Simulation summary

Within r2SCAN, LaBS3 (Pna2_1) is found to have an electrons per atom (filled shells, La 5d) of 1.6, an electrons per atom (filled shells, La 4f) of 0.2, a band centre from the valence band top (filled shells, La 4f) of -1.37 eV, an electrons per atom (filled shells, B 2p) of 2.3, an electrons per atom (filled shells, S 3p) of 4.5 and a band centre from the valence band top (filled shells, S 3p) of -2.15 eV.